Compound  Symmetry  System  Functional  Result
RbEuCl3  Pm-3m  -  r²SCAN+rVV10  net magnetization 1.40 μ_B/atom
CsPdH  Cmcm  -  r2SCAN  atomic volume 26.6 A^3/atom
TaVMoP3  P3m1  -  PBE  formation enthalpy -0.80 eV per atom
CeZr2O6  Pca2_1  -  r2SCAN  atomic volume 12.2 A^3/atom
Ba3SrTa2O9  P6_3/mmc  -  r2SCAN  net magnetization 0.00 μ_B/atom
Si2GeSn  Fmm2  -1.5% uniaxial strain along [010], other dimensions held  PBE  total energy per atom referenced to zero strain 1.654 meV per atom; applied uniaxial stress (σ > 0 for tension) -1.355 GPa
3R-MoS2  -  2D slab, number of layers: 1  PBE+D3(BJ)  cleaving energy 0.53 J/m²
LiAsTeO6  P312  -  r²SCAN+rVV10  formation enthalpy -1.43 eV per atom